First-principles data

| crystal | symmetry | system | functional | remark | result |
|---|---|---|---|---|---|
| AgIn2SbTe2 | I-4m2, No. 119 | - | r2SCAN + SOC | The undoped crystal's own electrons and holes change the coefficient by 10 μV/K or more up to 10¹⁹ per cm³ at 300 K, up to 10¹⁹ at 600 K and up to 10²⁰ at 900 K, and the second set's often at heavier doping and lower temperature too. Those values, of which some even have their sign reversed, hang on the gap, and on giving electrons and holes the same relaxation time. r2SCAN usually makes a gap too narrow. HSE06 gives these bands a gap of 0.28 eV | undoped Seebeck coefficient (a, 300 K) -82 μV/K; undoped Seebeck coefficient (a, 600 K) -66 μV/K; undoped Seebeck coefficient (a, 900 K) -68 μV/K; undoped Seebeck coefficient (c, 600 K) -68 μV/K; undoped Seebeck coefficient (c, 900 K) -75 μV/K |
| Na4GaAl2Si3O12I(010) surface | Cc, No. 9 | - | DFT (r2SCAN) | may be polar | surface energy 1.4 J/m2 |
| Hf4ZrS5Se5 | Cm, No. 8 | nanosheet, layer number N = 1 | MACE-MPA-0+D3(BJ) (machine-learned potential) | - | cleavage energy 0.4 J/m2 |
| NaSrP | P-62m | - | r2SCAN+rVV10 | - | vibrational free energy (50 K) 30 meV/atom; vibrational free energy (100 K) 26 meV/atom; vibrational free energy (200 K) 7 meV/atom; vibrational free energy (298 K) -23 meV/atom; vibrational free energy (600 K) -157 meV/atom; vibrational free energy (1000 K) -395 meV/atom |
| Al(OH)2Cl·2H2O | C2/c, No. 15 | - | r2SCAN+rVV10 | - | gap slope with pressure 15.8 meV/GPa; theoretical gap slope with log volume -0.52 eV; theoretical least direct gap slope with log volume -1.29 eV; hydrostatic bulk modulus 32.8 GPa |
| Ba5Bi3(0001) surface | P63/mcm, No. 193 | top layer a half-occupied layer of Ba, then Ba3Bi3 | r2SCAN+rVV10 | - | work function 1.7 eV |
| Ag7Au5 | Pmm2, No. 25 | - | DFT (r2SCAN) | - | mean Bader basin volume (Ag) 16.4 Å³; mean Bader basin volume (Au) 18.7 Å³ |
| Ag2WO4 (disilver tungstate) | Pnnm, No. 58 | V(O) center, Wyck. 8h, x/a = 0.19, y/b = 0.42, z/c = 0.26 | r2SCAN with HSE06 band edges | further charges may be stable | zero phonon line (hole capture at charge 0) 1.50 eV; relaxation energy (hole capture at charge 0) 0.72 eV; mean phonon energy (hole capture at charge 0) 32 meV; classical barrier to nonradiative capture (hole capture at charge 0) 0.21 eV; emission peak if radiative (hole capture at charge 0) 0.77 eV; emission width at 300 K (hole capture at charge 0) 0.48 eV |